Simulation summary

## rhombohedral Li4DyY3S8 (R-3m)
r²SCAN results
hole mass (in the ab plane): 2.3 m_e
hole mass (along c): 0.45 m_e